We ran r²SCAN+rVV10 on Cs<sub>2</sub>Hg<sub>2</sub>S<sub>2</sub>Te in #38 and found that its ΔH<sub>f</sub> is -0.73 eV per atom. We ran PBEsol on SSe<sub>4</sub>Sn<sub>6</sub>Te in #156 and found that its ΔH<sub>f</sub> is -0.42 eV per atom. When CdCl2-type NiI2 in R-3m is calculated with revTPSS (remark: it relaxed far from the starting structure), the ΔH<sub>f</sub> is -0.12 eV per atom. Measurements on it find a formation enthalpy of -0.311 eV/atom (trigonal, 298 K). We ran r2SCAN on Ir<sub>2</sub>Mn in #12 (remark: not the ground state; doubtful) and found that its ΔH<sub>f</sub> is 0.03 eV per atom. We ran r2SCAN on BCNiZr in #129 and found that its ΔH<sub>f</sub> is -0.70 eV per atom. We ran rev-vdW-DF2 on In<sub>3</sub>Yb in #221 and found that its ΔH<sub>f</sub> is -0.39 eV per atom. We ran r2SCAN on Ag<sub>4</sub>BaSe<sub>3</sub> in #63 and found that its ΔH<sub>f</sub> is -0.70 eV per atom. When B<sub>2</sub>CoFe in #1 is calculated with PBEsol, the ΔH<sub>f</sub> is -0.44 eV per atom. When Zr3TiAs2 in Immm is calculated with r2SCAN, the ΔH<sub>f</sub> is -1.05 eV per atom. We ran r2SCAN on Ta3Ir5 in Cmmm and found that its ΔH<sub>f</sub> is -0.66 eV per atom. We ran r²SCAN+rVV10 on (NO2)SbF6 in Cmmm and found that its ΔH<sub>f</sub> is -1.80 eV per atom. When CaFS in #12 is calculated with LDA, the ΔH<sub>f</sub> is -2.98 eV per atom.